crystal	symmetry	functional	result
BaAsSe2	C2	r2SCAN+rVV10	shear modulus 10.7 GPa; Young's modulus 28.8 GPa; Poisson ratio 0.35; density 4.97 g/cm³; hydrostatic bulk modulus 31.6 GPa; universal anisotropy index 6.5
Bi2FeInO6	R3	r2SCAN+U	shear modulus 36 GPa; Young's modulus 96 GPa
La3SbO7	Cmcm	r2SCAN	shear modulus 71.6 GPa; Young's modulus 185 GPa; Poisson ratio 0.29; density 6.41 g/cm³; hydrostatic bulk modulus 145 GPa; universal anisotropy index 0.11
Ta5NbW6	Immm	r2SCAN	shear modulus 73.0 GPa; Young's modulus 200 GPa; Poisson ratio 0.37; density 17.3 g/cm³; hydrostatic bulk modulus 254 GPa; universal anisotropy index 0.16
CaLaPtAu	Amm2	r2SCAN	shear modulus 24.7 GPa; Young's modulus 66.4 GPa; Poisson ratio 0.34; density 9.39 g/cm³; hydrostatic bulk modulus 70.2 GPa; universal anisotropy index 0.25
ThCr2Si2-type BaRu2As2	I4/mmm	r2SCAN	shear modulus 41.8 GPa; Young's modulus 108 GPa; Poisson ratio 0.29; density 7.57 g/cm³; hydrostatic bulk modulus 79.9 GPa; universal anisotropy index 1.1
silver tantalate	R-3c	r2SCAN	shear modulus 74 GPa; Young's modulus 196 GPa
Cu3Zn2Al2	R-3m	r2SCAN	shear modulus 45.5 GPa; Young's modulus 121 GPa; Poisson ratio 0.33; density 6.44 g/cm³; hydrostatic bulk modulus 119 GPa; universal anisotropy index 3.2
TiMnC	P-62m	r2SCAN	shear modulus 213 GPa; Young's modulus 516 GPa; Poisson ratio 0.21; density 6.64 g/cm³; hydrostatic bulk modulus 299 GPa; universal anisotropy index 0.02
Rh7Sb	Fm-3m	r2SCAN	shear modulus 125 GPa; Young's modulus 323 GPa; Poisson ratio 0.29; density 12.1 g/cm³; hydrostatic bulk modulus 253 GPa; universal anisotropy index 0.40
Mg4Ga2N	I41/amd	r2SCAN	shear modulus 62.1 GPa; Young's modulus 146 GPa; Poisson ratio 0.17; density 3.69 g/cm³; hydrostatic bulk modulus 73.8 GPa; universal anisotropy index 0.13
CsTa2WTeSe3S2	Amm2	r2SCAN	shear modulus 20 GPa; Young's modulus 50 GPa
BaFe2(P2O7)F2	Pmmn	r2SCAN+U	shear modulus 36.1 GPa; Young's modulus 94.9 GPa; Poisson ratio 0.31; density 4.08 g/cm³; hydrostatic bulk modulus 82.0 GPa; universal anisotropy index 0.38
Ca2MnTaO6	P21/m	r2SCAN+U	shear modulus 85 GPa; Young's modulus 217 GPa
Sm3MnAlS7	P63	r2SCAN	shear modulus 35.2 GPa; Young's modulus 89.2 GPa; Poisson ratio 0.27; density 4.86 g/cm³; hydrostatic bulk modulus 63.7 GPa; universal anisotropy index 0.35
RhIr2Sn4	R-3m	r2SCAN	shear modulus 52.0 GPa; Young's modulus 139 GPa; Poisson ratio 0.34; density 11.3 g/cm³; hydrostatic bulk modulus 144 GPa; universal anisotropy index 0.98